DFT results

NaMnP₂O₇ (space group P2₁) / r²SCAN+U / electron density of states mass 7.4 m_e / effective density of conduction states at 300 K 5.1e+20 per cm³ / distance to the next conduction band of its spin 0.00 eV / distance to the conduction bottom of the other spin 2.18 eV / hole mass 3.6 m_e / hole density of states mass 3.9 m_e
NaCaP (space group F-43m) / HSE06 / calculated band gap 2.60 eV
M'-type thulium orthotantalate (010), outermost layer 2 O, subsurface Tm / r2SCAN (remark: 4f levels left out) / calculated gap at face 4.60 eV
TaMoSiC₃ (space group P3m1) / PET-OMat-S (machine-learned potential) / shear modulus (Hill average) 61.12 GPa / Young's modulus (Hill average) 166.3 GPa / elastic constant C11 294.1 GPa / elastic constant C12 127.3 GPa / elastic constant C13 144.3 GPa / elastic constant C33 386.9 GPa
ZnGa₂Te₃S (space group P1) / r²SCAN+rVV10 / formation energy -0.53 eV per atom
Fe₂CoGe (space group F4̄3m), -1% [001] uniaxial strain / PBEsol / density of states within about 0.2 eV of the Fermi level 0.517 states/eV per atom / mean Fermi velocity 3.571 10⁵ m/s / spin polarisation near the Fermi level 19.58 % / largest spin moment on one atom 2.670 μB / energy relative to the unstrained cell 0.465 meV/atom / uniaxial stress, positive in tension -1.212 GPa
Sr₂IrPt₃As₄ (space group P4̄m2) / r2SCAN / volume 19.7 Å³ per atom
BaPd2Sn (space group Pnma) / r2SCAN / volume 25.2 Å³ per atom